HSE06 + spin-orbit coupling predicts that ZnGa2Te4 (space group P-42m) has an intrinsic S at 600 K of -413 μV/K and an intrinsic S at 900 K of -289 μV/K. r2SCAN+rVV10 predicts that Sr2BaAs4 (space group Fdd2) (at T = 600 K) has a single-grain lattice thermal conductivity κ_l (a axis, 100 nm grain) of 0.65 W/mK, a b-axis lattice thermal conductivity of a single 100 nm grain of 0.68 W/mK and an intragranular κ_lat along the c axis (grain size 100 nm) of 0.58 W/mK. r2SCAN predicts that BiPbSbO6 (space group P-31c) has an ab-plane hole mass of 0.77 mₑ and a hole effective mass along the c axis of 0.64 mₑ. HSE06 gives N_i in amorphous TeO (atomic ratio Te:O = 33.3:66.7) (mean across sites) (remark: this method missed its lab check; a learned potential made the glass) a vertical charge transition level above the VBM, charge +1 to 0 of 3.13 eV, an E_c − E_vert(+1→0) of 0.79 eV, a vertical charge transition level above the VBM, charge 0 to +1 of 0.31 eV, an E_c − E_vert(0→+1) of 3.62 eV and a vertical charge transition level above the VBM, charge 0 to -1 of 3.71 eV. r2SCAN predicts that PdNiV (space group Pmmm) has a V 3d partial density of states at the Fermi level per eV per V atom of 1.04, a Ni 3d partial density of states at the Fermi level per eV per Ni atom of 0.57 and a Pd 4d partial density of states at the Fermi level per eV per Pd atom of 0.22. r2SCAN+U+rVV10 gives a (001)-oriented surface of chromium(II) bromide (CrBr2) (space group C2/m) (Br-terminated, with Cr beneath) an E_cleav of 13.8 meV/Å^2 and a directionally averaged tensile surface stress of 0.0 N/m. r2SCAN with HSE06 band edges gives Ge on Be's site in Ag2BeGeS4 (space group I-4) (remark: further charges may be stable) a photoluminescence linewidth at room temperature for recombination of a conduction-band electron with the defect in charge state +2 of 0.45 eV. HSE06 predicts that Cr3V2 (space group I4/mmm) (biaxially strained by -1% in the (110) plane) has a mean atomic volume of 12 A^3/atom. r2SCAN gives tricopper arsenide (Cu3As) (space group Pm-3m) a copper 3d occupation number per atom of 9.7, an occupied Cu 3d band centre relative to E_F of -3.21 eV, an arsenic 4s occupation number per atom of 1.8, an occupied As 4s band centre relative to E_F of -11.55 eV, an arsenic 4p occupation number per atom of 4.1 and an occupied As 4p band centre relative to E_F of -4.58 eV. r2SCAN + spin-orbit coupling gives LuInF6 (space group Fm-3m) a hole-band spin splitting of 0.00 meV, an α (VB spin splitting) of 0.00 eV Å, a magnitude of the conduction-band spin splitting of 0.00 meV and a conduction band spin splitting parameter α_c of 0.00 eV Å. MACE-MPA-0 (machine-learned potential) predicts that Y4AsBiSb2 (space group Cmmm) (biaxially strained by -2.4% in the (001) plane) has a lowest ω_opt(Γ) (< 0 if imaginary) of 54.48 1/cm. r2SCAN+rVV10 gives Sr3Ba3Sb2As4 (space group P-62m) a formation energy of -1.3 eV/atom. HSE06 predicts that Fe2Pr2O3Se2 (space group I4/mmm) (biaxially strained by -1.5% in the (001) plane) has a magnetic moment of 1.3 μB per atom. r2SCAN shifted to the HSE06 gap predicts that rhombohedral sodium hexafluoroarsenate (space group R-3) has a static refractive index n(0) of 1.37, an optical permittivity ε_opt of 1.87, a refractive index at 589 nm of 1.37, a long-wavelength birefringence of 0.000, a birefringence Δn at 589 nm of 0.000 and an Abbe's number of 110. r2SCAN+rVV10 gives Bi2MgLa (space group P4/mmm) a La 5d partial density of states at the Fermi level per eV per La atom of 0.64, a La 4f partial density of states at the Fermi level per eV per La atom of 0.15, a Bi 6s partial density of states at the Fermi level per eV per Bi atom of 0.019 and a Bi 6p partial density of states at the Fermi level per eV per Bi atom of 0.47. r2SCAN predicts that Te_Cl (site 1 of 2) in CaHCl2 (space group P-1) (sublattice concentration 1/20) (remark: doubtful: two programs disagree under PBEsol) has a maximum atom-resolved spin moment of 0.670 μB.